{"formula": "PtNiY", "sg": "P6̄2m, no. 189", "xc": "r2SCAN", "interband imaginary permittivity ε″ at 0.5 eV": 71, "interband imaginary permittivity ε″ at 0.75 eV": 55, "interband imaginary permittivity ε″ at 1 eV": 34, "interband imaginary permittivity ε″ at 1.25 eV": 31, "interband imaginary permittivity ε″ at 1.5 eV": 30, "interband imaginary permittivity ε″ at 2 eV": 22}
{"formula": "In₃ZnRhLa", "sg": "Pmma, no. 51", "xc": "r2SCAN", "mean Bader atomic volume of lanthanum [Å3]": 23.9, "mean Bader atomic volume of rhodium [Å3]": 21.3, "mean Bader atomic volume of zinc [Å3]": 16.0, "mean Bader atomic volume of indium [Å3]": 23.6}
{"formula": "Hf4AuC2Sb", "sg": "P-6m2", "xc": "r2SCAN", "color coordinate L*": 78, "colour parameter a*": 1, "b* coordinate in CIELAB colour space": 14, "C*_ab": 14}
{"formula": "CoMnTa₂", "sg": "Fm3̄m, no. 225", "xc": "r2SCAN", "size of the spin moment per cobalt atom with spin-orbit interaction included [μ_B]": 1.57, "total spin magnetic moment with spin-orbit coupling [μB per formula unit]": 1.74}